Computed values

tetragonal CaCu2Au4 (I4/mmm)
functional: r²SCAN
field gradient Vzz (Ca): 1.01 ×10²¹ V/m²
field gradient's asymmetry (Ca): 0.00
quadrupole coupling size (Ca): 1.00 MHz
highest NQR line (Ca): 0.214 MHz
field gradient Vzz (Cu): -0.43 ×10²¹ V/m²
field gradient's asymmetry (Cu): 0.00

half-Heusler ZrRhBi
functional: r²SCAN
remark: signs depend on the cell's orientation
piezoelectric stress coefficient (e14): -0.58 C/m²

CuAu-type copper indium sulfide
functional: perturbation theory (r²SCAN)
electronic permittivity, as AMSET was given it: 9.0

hexagonal YbGaAl (P63/mmc)
functional: r²SCAN
permittivity at 633 nm (ε1): 4.4
permittivity at 633 nm (ε2): 22

orthorhombic Mg2InPN4 (Pmn21), element: N, site: N1
functional: the Bethe-Salpeter equation for an X-ray absorption spectrum (on r²SCAN's bands)
remark: at one of N's 3 sites
cross-section at the first peak of the N K edge by the Bethe-Salpeter equation: 1.15 Mb

orthorhombic CaYCuTe3 (Cmcm)
functional: HSE
calculated least direct gap: 1.48 eV
calculated band gap with spin-orbit coupling: 0.92 eV
calculated least direct gap with spin-orbit coupling: 1.25 eV

Ba2Sr3Ca (Amm2)
functional: PET-OMAD-S (machine-learned potential)
volume: 52.1 Å³ per atom

Ag2CO3 (P21/m), +2.25% shear strain between [001] and [010]
functional: r²SCAN
lowest optical phonon at the zone centre (negative if imaginary): 16.21 cm⁻¹